First-principles data

Formula; Symmetry; Case; Theory; Remark; Result
HfO2; Pca21; F on O's site, site 4a at 0.13 0.43 0.36, in the growth that favours it most; r2SCAN with HSE06 band edges; -; "formation energy E_f of the defect with charge +1 for a Fermi level at the top of the valence band -4.39 eV; formation energy E_f of the defect with charge -1 for a Fermi level at the top of the valence band 6.45 eV"
MgZn2Te3; Cc; Li on Zn's site, site 4a at 0.0 0.25 0.5, in the growth that favours it most; r2SCAN+rVV10 with HSE06 band edges; -; "formation energy E_f of the defect with charge 0 for a Fermi level at the top of the valence band 1.15 eV; formation energy E_f of the defect with charge -1 for a Fermi level at the top of the valence band 1.23 eV"
cubic In₃GaP₄; P4̄3m; vanadium dopant on a gallium site, Δμ at the growth limit of lowest defect ΔH_f; r2SCAN with HSE06 band edges; -; "formation energy E_f of the defect with charge +2 for a Fermi level at the top of the valence band 1.46 eV; formation energy E_f of the defect with charge +1 for a Fermi level at the top of the valence band 1.28 eV; formation energy E_f of the defect with charge 0 for a Fermi level at the top of the valence band 1.35 eV; formation energy E_f of the defect with charge -1 for a Fermi level at the top of the valence band 2.92 eV; formation energy E_f of the defect with charge -2 for a Fermi level at the top of the valence band 5.30 eV"
delafossite YCuO2; R-3m; interstitial O, in the growth that favours it most; r2SCAN with HSE06 band edges; further charges may be stable; "formation energy E_f of the defect with charge 0 for a Fermi level at the top of the valence band 0.72 eV; formation energy E_f of the defect with charge -1 for a Fermi level at the top of the valence band 2.69 eV; formation energy E_f of the defect with charge -2 for a Fermi level at the top of the valence band 5.35 eV"
pyrite-type SnO₂; -; Sb_Sn, Δμ at the growth limit of lowest defect ΔH_f; r2SCAN with HSE06 band edges; further charges may be stable; formation energy E_f of the defect with charge +1 for a Fermi level at the top of the valence band -2.65 eV
rhombohedral Ag₃BO₃; R3̄c; Ge_B, at the chemical potentials of the host's decomposition phases; r2SCAN with HSE06 band edges; -; "formation energy E_f of the defect with charge +1 for a Fermi level at the top of the valence band 1.59 eV; formation energy E_f of the defect with charge 0 for a Fermi level at the top of the valence band 2.64 eV; formation energy E_f of the defect with charge -1 for a Fermi level at the top of the valence band 4.27 eV"
Au3SbS3; R3c; As on S's site, in the growth that favours it most; r2SCAN with HSE06 band edges; -; "formation energy E_f of the defect with charge +1 for a Fermi level at the top of the valence band 0.38 eV; formation energy E_f of the defect with charge 0 for a Fermi level at the top of the valence band 0.87 eV; formation energy E_f of the defect with charge -1 for a Fermi level at the top of the valence band 1.83 eV"
tetragonal Ba₃Y₂O₆; I4/mmm; N_O, Wyckoff site 4e at 0, 0, 0.3, growth conditions giving the lowest defect formation energy; r2SCAN with HSE06 band edges; further charges may be stable; "formation energy E_f of the defect with charge 0 for a Fermi level at the top of the valence band 1.78 eV; formation energy E_f of the defect with charge -1 for a Fermi level at the top of the valence band 3.59 eV"
orthorhombic CdGaON; Pca2₁; Ho_Cd, at the chemical potentials of the host's decomposition phases; r2SCAN with HSE06 band edges; -; "formation energy E_f of the defect with charge +1 for a Fermi level at the top of the valence band -0.38 eV; formation energy E_f of the defect with charge 0 for a Fermi level at the top of the valence band 1.25 eV"
tetragonal GeSi₃; P4̄m2; In_Ge, Δμ at the growth limit of lowest defect ΔH_f; r2SCAN with HSE06 band edges; -; "formation energy E_f of the defect with charge 0 for a Fermi level at the top of the valence band 1.69 eV; formation energy E_f of the defect with charge -1 for a Fermi level at the top of the valence band 1.72 eV"
alpha-LaB₃O₆; -; Mg_La, Δμ at the growth limit of lowest defect ΔH_f; r2SCAN with HSE06 band edges; further charges may be stable; "formation energy E_f of the defect with charge +1 for a Fermi level at the top of the valence band 3.98 eV; formation energy E_f of the defect with charge 0 for a Fermi level at the top of the valence band 3.05 eV; formation energy E_f of the defect with charge -1 for a Fermi level at the top of the valence band 4.74 eV"
tetragonal GeSiS₄; I4̄; V_Si, Δμ at the growth limit of lowest defect ΔH_f; r2SCAN with HSE06 band edges; further charges may be stable; "formation energy E_f of the defect with charge +2 for a Fermi level at the top of the valence band -0.01 eV; formation energy E_f of the defect with charge +1 for a Fermi level at the top of the valence band 1.20 eV; formation energy E_f of the defect with charge 0 for a Fermi level at the top of the valence band 1.87 eV; formation energy E_f of the defect with charge -1 for a Fermi level at the top of the valence band 4.55 eV; formation energy E_f of the defect with charge -2 for a Fermi level at the top of the valence band 6.99 eV"
orthorhombic HgPbP₁₄; Pnma; Si_P, Wyckoff 4c, x = 0.09, y = 0.25, z = 0.39, in the chemical potential limit that most favors the defect; r2SCAN with HSE06 band edges; further charges may be stable; "formation energy E_f of the defect with charge 0 for a Fermi level at the top of the valence band 1.25 eV; formation energy E_f of the defect with charge -1 for a Fermi level at the top of the valence band 2.07 eV"
stannite Cu₂ZnGeSe₄; I4̄2m; Ge_Zn, Δμ at the growth limit of lowest defect ΔH_f; r2SCAN with HSE06 band edges; further charges may be stable; "formation energy E_f of the defect with charge +2 for a Fermi level at the top of the valence band 0.26 eV; formation energy E_f of the defect with charge +1 for a Fermi level at the top of the valence band 0.46 eV; formation energy E_f of the defect with charge 0 for a Fermi level at the top of the valence band 0.89 eV"
rhombohedral KNdS₂; R3̄m; Kᵢ, Δμ at the growth limit of lowest defect ΔH_f; r2SCAN+rVV10 with HSE06 band edges; -; "formation energy E_f of the defect with charge +1 for a Fermi level at the top of the valence band -1.10 eV; formation energy E_f of the defect with charge 0 for a Fermi level at the top of the valence band 1.97 eV"
delafossite AgAlO₂; R3̄m; Fe_Al, at the chemical potentials of the host's decomposition phases; r2SCAN with HSE06 band edges; -; formation energy E_f of the defect with charge -1 for a Fermi level at the top of the valence band 3.18 eV
hexagonal SrSnSi₃O₉; P6̄c2; Al_Sn, Δμ at the growth limit of lowest defect ΔH_f; r2SCAN with HSE06 band edges; further charges may be stable; formation energy E_f of the defect with charge -1 for a Fermi level at the top of the valence band 3.50 eV
As2SeS2; P21/c; interstitial H, in the growth that favours it most; r2SCAN+rVV10 with HSE06 band edges; -; "formation energy E_f of the defect with charge +1 for a Fermi level at the top of the valence band 0.08 eV; formation energy E_f of the defect with charge -1 for a Fermi level at the top of the valence band 2.76 eV"
monoclinic InSbO₄; P2₁/c; Si_Sb, Δμ at the growth limit of lowest defect ΔH_f; r2SCAN with HSE06 band edges; -; "formation energy E_f of the defect with charge +1 for a Fermi level at the top of the valence band 2.67 eV; formation energy E_f of the defect with charge 0 for a Fermi level at the top of the valence band 3.16 eV; formation energy E_f of the defect with charge -1 for a Fermi level at the top of the valence band 4.48 eV"
orthorhombic LiInSe₂; -; Se_In, Δμ at the growth limit of lowest defect ΔH_f; r2SCAN+rVV10 with HSE06 band edges; -; "formation energy E_f of the defect with charge +2 for a Fermi level at the top of the valence band 0.77 eV; formation energy E_f of the defect with charge +1 for a Fermi level at the top of the valence band 0.56 eV; formation energy E_f of the defect with charge 0 for a Fermi level at the top of the valence band 1.61 eV; formation energy E_f of the defect with charge -1 for a Fermi level at the top of the valence band 3.05 eV; formation energy E_f of the defect with charge -2 for a Fermi level at the top of the valence band 5.72 eV; formation energy E_f of the defect with charge -3 for a Fermi level at the top of the valence band 8.16 eV"
Ca3BN3; P4/mmm; N vacancy, site 1c at 0.5 0.5 0, in the growth that favours it most; r2SCAN with HSE06 band edges; further charges may be stable; "formation energy E_f of the defect with charge +2 for a Fermi level at the top of the valence band -1.77 eV; formation energy E_f of the defect with charge +1 for a Fermi level at the top of the valence band -0.89 eV; formation energy E_f of the defect with charge 0 for a Fermi level at the top of the valence band 0.41 eV"
rhombohedral Zn₃InGaO₆; R3m; Sn_In, Δμ at the growth limit of lowest defect ΔH_f; r2SCAN with HSE06 band edges; -; "formation energy E_f of the defect with charge +1 for a Fermi level at the top of the valence band -2.69 eV; formation energy E_f of the defect with charge 0 for a Fermi level at the top of the valence band 0.08 eV"
trigonal Ag₂InAlO₄; P3̄m1; Sr_Ag, at the chemical potentials of the host's decomposition phases; r2SCAN with HSE06 band edges; -; "formation energy E_f of the defect with charge +1 for a Fermi level at the top of the valence band 1.18 eV; formation energy E_f of the defect with charge 0 for a Fermi level at the top of the valence band 3.17 eV"
tetragonal Sr₂TeF₂; I4/mmm; Eu_Sr, Δμ at the growth limit of lowest defect ΔH_f; r2SCAN with HSE06 band edges; -; "formation energy E_f of the defect with charge +1 for a Fermi level at the top of the valence band -0.40 eV; formation energy E_f of the defect with charge 0 for a Fermi level at the top of the valence band 0.11 eV; formation energy E_f of the defect with charge -1 for a Fermi level at the top of the valence band 3.40 eV"